Computed values

formula  symmetry  method  result
TiHfO4  P2_1/m  GGA-PBE  conventional cell volume (12 atoms) 131.6 Å³
OsMoC  P6_3mc  r2SCAN meta-GGA  conventional cell volume (Z = 2) 70.14 Å³
Sn2Ni2ZrHf  P-4m2  PET-OMAD-S (machine-learned potential)  conventional cell volume 111.0 Å³; number of formula units Z 1
AlInAsSb  R3m  PET-OMat-S (machine-learned potential)  conventional cell volume (hexagonal axes) 358.0 Å³; number of atoms in the cell 12; volume per atom 29.83 Å³
VSmB4  Pbam  r2SCAN meta-GGA  conventional cell volume (Z = 4) 249.4 Å³
Sn2Pb3SeTe4  I4mm  PET-OMAD-S (machine-learned potential)  conventional cell volume 630.3 Å³; number of atoms in the cell 20
rock-salt SrO  -  LAK  conventional cell volume 141.4 Å³; number of atoms in the cell 8
Mg3N2  P6_3/mmc  r2SCAN meta-GGA  conventional cell volume 124.6 Å³; number of formula units Z 2; volume per atom 12.46 Å³